Task: estimate the r2SCAN+rVV10 result for triclinic C15H17N3O in P-1, No. 2.
Answer: energy above hull 157 meV/atom, cohesive energy 4.90 eV/atom and density 1.40 g/cm³